Simulation summary

monoclinic Ag3Al5 in Cm, #8; r²SCAN; ρ_calc: 5.83 g/cc; decomposition energy ΔEd (compound minus competing phases): 11 meV/atom; cohesion energy: 3.34 eV per atom; electronic density of states at the Fermi level N(EF): 0.22 per eV per atom
tetragonal ZrGe5N8 in I-4, #82; HSE; calculated band gap: 2.78 eV